First-principles data

r2SCAN meta-GGA gives Au2Al3O6 [P-62m] a magnetic moment per formula unit of 0.21 μB.
r2SCAN+rVV10 predicts that Ag2TiV2Te6 [C2/m] has a magnetic moment per formula unit of 4.27 μB.
r2SCAN meta-GGA predicts that Rb2BaOsO6 [R-3] has a magnetic moment per formula unit of 0.00 μB.
r2SCAN+rVV10 gives H2BAsO5 [P1] a magnetic moment per formula unit of 0.00 μB.